NiAl(110) on Sr2TiO4(001) (K2NiF4 structure)
functional: r2SCAN+rVV10 with HSE06 band edges
barrier height ΦBn: 0.07 eV

Si0.6Ga0.4O1.8–silicon interface
functional: r2SCAN with hybrid band edges
remark: a learned potential made the glass; this method failed its lab check
electron tunneling barrier: 1.903 eV
hole tunneling barrier: 4.294 eV